DFT results

- 2D heterostructure PtTeSe/PtS2: r2SCAN+rVV10 binding energy 15.1 meV/Å², spacing 3.35 Å, interface dipole 0.0293 eV
- orthorhombic HgSO4 [Pmn21]: r2SCAN+rVV10 shear modulus 22 GPa, Young's modulus 61 GPa
- NiSi2/Si(100) metal-semiconductor junction, with segregated Au: r2SCAN interface energy 0.70 J/m²
- triclinic ScPd4Au5 [P-1]: PBEsol density of states within about 0.2 eV of the Fermi level 0.322 states/eV per atom, shear modulus (Hill average) 51.92 GPa, Young's modulus (Hill average) 141.8 GPa, Poisson's ratio (Hill average) 0.366, longitudinal speed of sound in a polycrystal 4.038 km/s, transverse speed of sound in a polycrystal 1.859 km/s
- cubic ScNi4Sn (100) [F-43m], top layer a half-occupied layer of Sc, then 2 Ni: r2SCAN outer atoms move out from slab middle (Sc) -0.36 Å
- monoclinic PtSeTe [P21/m], P substituting for Te, 25% P: optB88-vdW density of states within about 0.4 eV of the Fermi level 0.289 states/eV per atom
- orthorhombic CaGa2O4 [Pna21], CB electrons: r2SCAN + spin-orbit coupling Seebeck coefficient at 600 K (doping 1e+18 per cm³) -457 μV/K, Seebeck coefficient at 600 K (doping 1e+19 per cm³) -263 μV/K, Seebeck coefficient at 600 K (doping 1e+20 per cm³) -100 μV/K
- Rb4La3BiSe8 [R-3m]: r2SCAN+rVV10 bulk modulus 37 GPa